crystal  symmetry  theory  remark  result
ScBiSe  P4/nmm  PET-OMat-S (machine-learned potential)  -  conventional cell volume (6 atoms) 154.8 Å³
TiMo6N2S6  R-3  r²SCAN  -  conventional cell volume (hexagonal axes) 729.0 Å³; number of atoms in the cell 45; volume per atom 16.20 Å³
MnFeCo2Ni4  C2/m  MEAM (force field)  -  conventional cell volume 180.2 Å³; number of formula units Z 2
Zr4Ta4SiGe3  Pm  PET-OMAD-S (machine-learned potential)  -  conventional cell volume 214.9 Å³; number of atoms in the cell 12; volume per atom 17.91 Å³
orthorhombic NdCoO3  Pnma  r²SCAN  -  conventional cell volume 215.4 Å³; number of formula units Z 4
Cu3TaS3Se  R3m  GGA-PBEsol  -  conventional cell volume (hexagonal axes) 491.2 Å³; number of atoms in the cell 24
MoAl4  I4/m  HISS+SOC  -  conventional cell volume (10 atoms) 149.5 Å³; volume per atom 14.95 Å³
Cu7Ag  Pmmm  r²SCAN  -  conventional cell volume (8 atoms) 97.76 Å³
U9B2N9  C2/m  r²SCAN  -  conventional cell volume (Z = 2) 556.8 Å³
SnPb3Se2Te2  Fmm2  GGA-PBEsol  -  conventional cell volume 990.9 Å³; number of atoms in the cell 32
IrPS3Se  C2/m  HSE06+D3  -  conventional cell volume (Z = 4) 506.0 Å³
La4PdPtN4  Cmmm  GGA-PBEsol  -  conventional cell volume (Z = 2) 346.1 Å³; volume per atom 17.30 Å³
TiGeO4  Cmmm  MACE-MPA-0 (machine-learned potential)  -  conventional cell volume 122.5 Å³; number of atoms in the cell 12
LiKF2  I-42d  PET-MAD-S 1.6 (machine-learned potential)  -  conventional cell volume 220.4 Å³; number of formula units Z 4; volume per atom 13.78 Å³
Ba13Pd2Pt5  C2/m  r²SCAN+rVV10  -  conventional cell volume (40 atoms) 1724 Å³
Hf2NbSe6  C2/m  r²SCAN+rVV10  -  conventional cell volume (Z = 2) 444.1 Å³
Sc2GeSiO7  Cm  WC  -  conventional cell volume 262.7 Å³; number of atoms in the cell 22; volume per atom 11.94 Å³
Mg2GaSbO6  R3  r²SCAN  -  conventional cell volume (hexagonal axes) 315.9 Å³; number of atoms in the cell 30
PdV2O6  C2/c  r²SCAN  -  conventional cell volume (36 atoms) 502.2 Å³
InSn2  P2  PET-MAD-S 1.6 (machine-learned potential)  -  conventional cell volume (Z = 4) 328.4 Å³; volume per atom 27.37 Å³
In4AlGa3N7Sb  Pm  GGA-PBE  -  conventional cell volume (Z = 1) 245.9 Å³
Ir5NiGe3Si3  Imm2  SevenNet-l3i5 (machine-learned potential)  -  conventional cell volume (Z = 2) 360.6 Å³
TaNb3  Fm-3m  GGA-PBE  -  conventional cell volume 290.3 Å³; number of atoms in the cell 16; volume per atom 18.14 Å³
TiTaC2  R-3m  r²SCAN  -  conventional cell volume (hexagonal axes, Z = 3) 127.8 Å³
VFe5Co4  P4/mmm  GGA-PBEsol  doubtful  conventional cell volume (10 atoms) 110.4 Å³
Ti4C2SnPb  P2/m  BEEF-vdW  -  conventional cell volume 125.6 Å³; number of formula units Z 1
Cd2Hg5Te7  R3m  r²SCAN  -  conventional cell volume (hexagonal axes, Z = 3) 1490 Å³
SrLaMgTaO6  P21  r²SCAN  -  conventional cell volume 254.0 Å³; number of atoms in the cell 20; volume per atom 12.70 Å³
HfTi2Nb3  P-1  r²SCAN  -  conventional cell volume 221.0 Å³; number of formula units Z 2
Li4BaAl  Cmcm  r²SCAN  -  conventional cell volume (Z = 4) 677.0 Å³; volume per atom 28.21 Å³
Mo2BSn  P63/mmc  PET-OMat-S (machine-learned potential)  -  conventional cell volume 121.9 Å³; number of atoms in the cell 8
Ge8Se5S3  Cm  r²SCAN+rVV10  -  conventional cell volume 811.4 Å³; number of formula units Z 2; volume per atom 25.35 Å³